When Ga2MgO4 (space group #63) is calculated with r²SCAN0, the volume per atom is 9.2 A^3/atom.
When cubic B6Si is calculated with vdW-DF3-opt2, the formation energy is 0.45 eV atom⁻¹. Experiment gives B6Si (phase not stated) a formation enthalpy of -122 kJ/mol.
We ran r²SCAN+rVV10 on the TiSi2(010) (Cmcm)/BAsO4(100) interface, fit 2 and found that its shortest distance across the interface is 1.81 Å and its interfacial dipole shift is -3.07 eV.
When C40 NbSi2 (space group P6222) is calculated with revPBE+D3, the magnetic moment per atom is 0.00 μB per atom.
We ran DFT-r2SCAN on Ag2Mg3Rh (space group #123) and found that its wavelength of the dip in reflectivity is 460 nm and its R at the reflectance dip is 58 %.
When the (010) facet of AgInSeTe (space group #9) (top layer InTeSe, then Ag, from the bulk band edges) is calculated with r²SCAN+rVV10, the surface electron affinity is 4.95 eV.
We ran DFT-r2SCAN on Lu2O2Te (space group #164) and found that its effective mass of electrons is 0.36 mₑ.
We ran r²SCAN, against HSE06's band edges on the point defect Fe_Al in AlBBaO4 (space group #8) and found that its donor energy level below the bottom of the conduction band is 5.05 eV, its acceptor energy level E_A measured from the top of the valence band is 4.21 eV and its ionisation energy of the defect's deepest level with respect to the closer band edge is 1.85 eV.